First-principles data

* WO2 (tungsten(IV) oxide) (P63/mmc): HSE06+D3 calculated E_g (direct) 2.38 eV, mass density 10.84 g cm⁻³, energy relative to competing phases 46 meV/atom; vs lab value: WO2 (P21/c): density = 10.8 g/cm³
* TlOH (P21): rev-vdW-DF2 area-normalized exfoliation energy 14.1 meV Å⁻², single-layer E_vac − E_VBM (E_vac − E_F for a metal) 5.48 eV, net magnetic moment per unit area of a freestanding monolayer 0 μB per nm², calculated offset of the lowest direct gap above the band gap E_g in a free-standing single layer 0.29 eV, calculated band gap increase from bulk to freestanding monolayer 1.39 eV